Calculated properties

C14H20Cl2N2Na2O7S2 (C2) was studied in r²SCAN+rVV10, where its Na-site Vzz equals 0.79 ×10²¹ V/m², its EFG asymmetry (Na) equals 0.33, its Na NQCC (absolute value) equals 1.98 MHz, its Na NQR frequency ν_NQR (highest line) equals 1.01 MHz, its N-site Vzz equals 13.1 ×10²¹ V/m² and its EFG asymmetry (N) equals 0.91.

TlCdVBr6 (#5) was studied in r²SCAN+U+rVV10, where its Tl-site Vzz equals -2.99 ×10²¹ V/m², its EFG asymmetry (Tl) equals 0.43, its Cd-site Vzz equals 1.56 ×10²¹ V/m², its EFG asymmetry (Cd) equals 0.69, its V-site Vzz equals 6.31 ×10²¹ V/m² and its EFG asymmetry (V) equals 0.88.

Within r²SCAN+rVV10, silver (100) on a strontium stannate (010) substrate is found to have a shortest interatomic distance across the interface of 2.30 Å and a potential step due to the interface dipole of -0.0690 eV.

Within DFT (r2SCAN), DyLuIrAu(2 1 1) surface (#216) is found to have a surface energy γ of 1.32 J m⁻².

ScCuSn (F-43m) was studied in DFT (r2SCAN), where its D_calc equals 6.34 g/cm3, its decomposition energy (negative if stable) equals -134 meV/atom, its crystal binding energy relative to isolated atoms equals 4.33 eV/atom and its total density of states (TDOS) at EF equals 0.14 per eV per atom.

1L-In2Se3-oct/1L-germanium monohydride was studied in r²SCAN+rVV10 with HSE06 band edges (remark: unreliable, as it has next to no gap; this method failed a lab check: barrier for holes), where its valence band lineup (bottom layer measured from the top layer) equals 1.290 eV.

DyCoAl2 (Cmcm) was studied in PBEsol+U, where its magnetization M equals 1.29 μB per atom.

B substituting for C (5-fold site) in Ti2Al2Hf2C5 (R-3m) (1 in 15) was studied in HSE03, where its mean density of states in a window of roughly ±0.4 eV centred on EF equals 0.151 states/eV per atom.

Ta4NbRu (P4/mmm) was studied in DFT (r2SCAN), where its Ru NQCC (absolute value) equals 85.8 MHz and its Ru NQR frequency ν_NQR (highest line) equals 25.7 MHz.

BaLa2Co3O9 (#2) was studied in r²SCAN+U, where its Bader partial charge averaged over Ba sites equals 1.57 e, its Bader partial charge averaged over La sites equals 2.18 e, its Bader partial charge averaged over Co sites equals 1.69 e and its Bader partial charge averaged over O sites equals -1.22 e.

Within DFT (r2SCAN), Y6Mg5Sb (#65) is found to have a stiffness matrix element C11 of 102 GPa, a stiffness matrix element C12 of 5.2 GPa, a stiffness matrix element C13 of 41.5 GPa, a stiffness matrix element C22 of 102 GPa, a stiffness matrix element C23 of 36.2 GPa and a stiffness matrix element C33 of 67.6 GPa.

Within PBEsol+DMFT, Cs4CrGeBr12 (R-3m) (+3% uniaxial strain along [0001]) is found to have a maximum PM-phase persistent d-shell moment of 3.021 μB and a highest instantaneous on-site magnetic moment of the d electrons of 3.274 μB.

CdZn4Se4S(1 5 2) surface (#44) (outermost layer CdZn4Se4S, subsurface CdZn4Se4S, from the bulk band edges) was studied in hybrid DFT (HSE06), where its conduction band minimum below the vacuum level equals 4.07 eV.

ZrTi3C2S2 (#156) was studied in DFT (r2SCAN), where its modulus of rigidity equals 135 GPa, its elastic modulus (E) equals 325 GPa, its ν equals 0.20, its D_calc equals 5.07 g/cm3, its B equals 182 GPa and its AU equals 0.07.

TaNbV2O6 (#146) was studied in r²SCAN with spin–orbit coupling, where its orbital moment per Nb atom for M ∥ [1 −0.44 −0.50] equals -0.081 μB and its orbital moment per Nb atom for M ∥ [0.65 1 −0.04] equals -0.049 μB.

Within DFT-PBEsol, Ca9Ag18Cd2Ga16 (#8) (middle pair) is found to have a mean density of states in a window of roughly ±0.4 eV centred on EF of 0.480 states/eV per atom.